{"formula": "ordered Cd0.5Hg0.25Zn0.25Se0.25S0.75", "sg": "Pmm2", "xc": "r²SCAN", "calculated band-gap energy [eV]": 1.04}
{"formula": "K2Pb3Cl8", "sg": "C2/m", "xc": "r2SCAN+rVV10", "formation energy [eV per atom]": -1.66}
{"formula": "InZnLaSe3", "sg": "Pnma", "xc": "r2SCAN+rVV10", "energy above the ground-state hull [meV per atom]": 84, "energy of cohesion [eV per atom]": 4.06, "ρ [g cm⁻³]": 5.82}
{"formula": "NbTiBa2O6", "sg": "Fm-3m", "case": "(111) surface, top layer half a plane of Ti, then BaO3", "xc": "r²SCAN", "surface energy per unit area [J m⁻²]": 1.49}
{"formula": "VLiRb2F6", "sg": "Fm-3m", "xc": "r2SCAN+U", "formation energy [eV per atom]": -3.20}
{"formula": "Ga3AlP3As", "sg": "R3m", "xc": "r²SCAN", "lowest Γ-point phonon frequency excluding acoustic modes (imaginary reported as negative) [cm^-1]": 67.02, "lattice thermal conductivity (κxx + κyy + κzz)/3 at 300 K [W/m·K]": 53.48, "phonon thermal conductivity κph in the plane normal to c at 300 K [W/m·K]": 57.30, "c-axis κ_lat at 300 K [W/m·K]": 45.83, "Tr(κL)/3 at 300 K with zero isotopic mass variance [W/m·K]": 55.80}
{"formula": "InZr36Ge17N18", "sg": "P-6m2", "xc": "r²SCAN", "atomic volume [Å³/atom]": 15.9}
{"formula": "Pa2PN5", "sg": "C2/c", "xc": "r²SCAN", "P-site Vzz [×10²¹ V/m²]": 1.10, "quadrupole asymmetry parameter for phosphorus": 0.85}